DFT results

1. PbLa2S4 (Fd-3m): r²SCAN net moment 0.00 μB/atom
2. GST124 (R3m): r2SCAN+rVV10 net moment 0.00 μB/atom